First-principles data

Q: What does r²SCAN+rVV10 give for SiP in C2/m, No. 12?
A: The me* is 0.51 mₑ.